compound & symmetry & theory & result \\
\hline
C₁₆H₁₄FeN₂O₄S & P-1, No. 2 & r2SCAN+rVV10 & electrons per atom (filled shells, C 2p) 2.6; band centre from the valence band top (filled shells, C 2p) -5.71 eV; electrons per atom (filled shells, O 2p) 4.5; band centre from the valence band top (filled shells, O 2p) -5.60 eV; electrons per atom (filled shells, S 3p) 4.4; band centre from the valence band top (filled shells, S 3p) -2.20 eV \\
MgZnSi₂As₄ & I-4, No. 82 & r2SCAN meta-GGA & refractive indices for light polarised (across c) 3.135; refractive indices for light polarised (along c) 3.171 \\